Computed values

| compound | space group | case | functional | remark | result |
|---|---|---|---|---|---|
| A-type lanthanum oxide | - | Zr dopant on a La site adjacent to a F dopant on an O site | r2SCAN | - | E(2+/1+) - E$_{VBM}$ 3.86 eV; E(1+/0) - E$_{VBM}$ 3.90 eV |
| wurtzite gallium nitride | - | Ga-on-N antisite defect | r2SCAN with HSE06 band edges | further charges may be stable | E(1+/0) - E$_{VBM}$ 2.10 eV; E$_{CBM}$ - E(1+/0) 1.10 eV; E(0/1−) - E$_{VBM}$ 2.40 eV; E$_{CBM}$ - E(0/1−) 0.79 eV |
| orthorhombic BaY$_2$Te$_4$ | No. 62 | Te-site vacancy, multiplicity 4, Wyckoff letter c, fractional position 0.37, 0.25, 0.53 | r2SCAN+rVV10 with HSE06 band edges | further charges may be stable | E(2+/1+) - E$_{VBM}$ 1.30 eV; E$_{CBM}$ - E(2+/1+) 0.11 eV; E(1+/0) - E$_{VBM}$ 1.38 eV; E$_{CBM}$ - E(1+/0) 0.03 eV |
| tetragonal Sr$_2$CaBN$_3$ | No. 123 | N-site vacancy, site 1a: 0 0 0 | HSE06 | further charges may be stable | E(3+/2+) - E$_{VBM}$ 0.40 eV; E$_{CBM}$ - E(3+/2+) 1.30 eV; E(2+/1+) - E$_{VBM}$ 1.23 eV; E$_{CBM}$ - E(2+/1+) 0.47 eV; E(1+/0) - E$_{VBM}$ 1.70 eV; E$_{CBM}$ - E(1+/0) 0.00 eV |
| triclinic La$_4$Zr$_3$O$_{12}$ | No. 1 | Zr interstitial | HSE06 | - | E(4+/3+) - E$_{VBM}$ 3.71 eV; E$_{CBM}$ - E(4+/3+) 1.76 eV; E(3+/2+) - E$_{VBM}$ 4.04 eV; E$_{CBM}$ - E(3+/2+) 1.43 eV; E(2+/1+) - E$_{VBM}$ 4.14 eV; E$_{CBM}$ - E(2+/1+) 1.33 eV |
| Ba$_5$V$_3$O$_{12}$F apatite | - | Pm dopant on a Ba site, Wyckoff 4f, x = 1/3, y = 2/3, z = 0.0 | r2SCAN with HSE06 band edges | further charges may be stable; 4f levels left out | E(1+/0) - E$_{VBM}$ 4.75 eV |
| silicon-I | - | interstitial Fe adjacent to Au on a lattice site | HSE06 | - | E(1+/0) - E$_{VBM}$ 0.43 eV; E$_{CBM}$ - E(1+/0) 0.71 eV; E(0/1−) - E$_{VBM}$ 0.77 eV; E$_{CBM}$ - E(0/1−) 0.37 eV |
| orthorhombic CuBSe$_2$ | No. 33 | Cu-site vacancy | HSE06 | - | E(0/1−) - E$_{VBM}$ 0.07 eV; E$_{CBM}$ - E(0/1−) 2.54 eV |